Calculated properties

When La2Ni3IrGe4 in P4mm is calculated with r²SCAN, the average Bader volume of La is 20.4 Å3, the average Bader volume of Ni is 14.7 Å3, the average Bader volume of Ir is 22.6 Å3 and the average Bader volume of Ge is 17.1 Å3.
We ran r²SCAN on ScZr3Ni2 in Pmc2_1 and found that its average Bader volume of Sc is 12.5 Å3, its average Bader volume of Zr is 18.7 Å3 and its average Bader volume of Ni is 23.1 Å3.
We ran r²SCAN on Pd3In2 in P6_3/mmc and found that its average Bader volume of Pd is 18.1 Å3 and its average Bader volume of In is 19.4 Å3.
We ran r²SCAN on LiCaPt2Si2 in P-3m1 and found that its average Bader volume of Li is 3.0 Å3, its average Bader volume of Ca is 13.8 Å3, its average Bader volume of Pt is 28.3 Å3 and its average Bader volume of Si is 15.0 Å3.